First-principles data

AMSET without the carriers' screening of phonons (r²SCAN's bands fitted to HSE06's, with spin-orbit coupling) run on ordered Cd0.5Zn0.5Sb2 [F222], temperature: 600, bands: hse06, carriers: electrons, doping: 19 finished: polar optical phonon (POP) fraction of intrinsic electron scattering at 600 K = 86 %, polar optical phonon scattering rate of electrons in the pure crystal at 600 K = 28.5 per ps, thermoelectric power from AMSET for 10¹⁹ electrons/cm³ at 600 K = -195 μV K⁻¹